DFT results

1. Nb4V2Mo3 [P-3m1]: r2SCAN volume of the unit cell 145.1 Å³, number of atoms in the cell 9
2. Mn3ZnCN [P-3m1]: r2SCAN unit cell volume 128.8 Å³, number of atoms in the cell 12
3. K2TiWO6 [P4mm]: HSE06 volume of the conventional unit cell 146.0 Å³, number of atoms in the cell 10
4. K2ZnO2 [Ibam]: r2SCAN cell volume V (Z = 4) 333.8 Å³
5. Ag2InGe [P4/mmm]: PBEsol unit cell volume (Z = 1) 74.42 Å³, volume per atom 18.60 Å³
6. LaCoIn5 [P4/mmm]: r2SCAN unit cell volume (Z = 1) 164.2 Å³
7. Ba3CdRuO6 [R-3c]: r2SCAN unit cell volume (hexagonal axes) 1065 Å³, number of atoms in the cell 66
8. Sr2ZrRuO6 [P4/mbm]: optB88-vdW unit cell volume (20 atoms) 263.1 Å³, volume per atom 13.16 Å³
9. SnSi2O6 [C2]: PBEsol unit-cell volume 253.5 Å³, number of atoms in the cell 18
10. HfTa4C3N [Cm]: PBEsol unit cell volume 218.0 Å³, number of formula units Z 2, volume per atom 12.11 Å³
11. Hf2Pd [I4/mmm]: r2SCAN volume of the unit cell (Z = 2) 115.6 Å³
12. Ru4Al3Ge3 [Cmmm]: r2SCAN unit cell volume (20 atoms) 276.0 Å³
13. Sr2Ti2As2OF2 [I4/mmm]: r2SCAN volume of the unit cell (18 atoms) 319.3 Å³
14. monoclinic ZrO2 [P21/c]: rigid-ion Morse (force field) volume of the unit cell (12 atoms) 141.6 Å³
15. H4GaNF4 [I4/mcm]: PET-MAD-S 1.6+D3(BJ) (machine-learned potential) unit cell volume (40 atoms) 345.6 Å³
16. GaB3N3P [Pmm2]: PBE+D3(BJ) volume of the unit cell (8 atoms) 92.94 Å³
17. InGaN2 [R3m]: GFN1-xTB (tight binding) conventional cell volume (hexagonal axes) 179.2 Å³, number of formula units Z 3
18. SnAu [Pm-3m]: r2SCAN volume of the unit cell 43.37 Å³, number of formula units Z 1, volume per atom 21.68 Å³
19. InGaAlN3 [Imm2]: MACE-MPA-0 (machine-learned potential) unit-cell volume (Z = 2) 125.5 Å³
20. SnGe4O9 [C2]: MACE-MPA-0 (machine-learned potential) conventional cell volume (Z = 2) 372.1 Å³
21. MoB-type WB: B3LYP volume of the conventional unit cell 169.0 Å³, number of atoms in the cell 16, volume per atom 10.56 Å³
22. K3PmY2S6 [C2/m]: r2SCAN+rVV10 volume of the unit cell 624.0 Å³, number of formula units Z 2, volume per atom 26.00 Å³
23. MoSnSi [P3212]: PBEsol volume of the conventional unit cell 145.9 Å³, number of formula units Z 3
24. Be6SiC4 [R3m]: r2SCAN volume of the conventional unit cell (hexagonal axes) 250.1 Å³, number of formula units Z 3
25. CuInTe2 [R3m]: PET-MAD-S 1.6 (machine-learned potential) unit cell volume (hexagonal axes, Z = 3) 361.7 Å³
26. InGa5Sb6 [P-4m2]: r2SCAN conventional cell volume (12 atoms) 358.1 Å³
27. Ti2NiBe3 [R-3m]: r2SCAN volume of the conventional unit cell (hexagonal axes, Z = 3) 203.4 Å³
28. Al4NAs2Sb [I-4]: HSEsol+SOC volume of the unit cell 316.7 Å³, number of formula units Z 2, volume per atom 19.79 Å³
29. WSn2 [I4/mcm]: PET-OMAD-S (machine-learned potential) volume of the unit cell (12 atoms) 245.8 Å³
30. GaAlP2 [Pmn2_1]: PBE volume of the unit cell (8 atoms) 167.1 Å³
31. Y2NiAu3Ga4 [P-4m2]: r2SCAN cell volume 187.2 Å³, number of formula units Z 1
32. Rb2CeCl6 [P-3m1]: r2SCAN+rVV10 cell volume (Z = 1) 267.0 Å³